tetragonal Y2BiO2 (space group I4/mmm, no. 139)
functional: mBEEF
optical reflectance for 589 nm light: 1.689 %
refractive index at a wavelength of 193 nm: 1.434
extinction coefficient k at 193 nm: 1.307

BaAu2Ga2 (space group P4/nmm)
functional: PBEsol
optical reflectance for 589 nm light: 66.95 %
refractive index at a wavelength of 589 nm: 1.946
extinction coefficient k at 589 nm: 3.856
refractive index at a wavelength of 193 nm: 1.026
extinction coefficient k at 193 nm: 1.858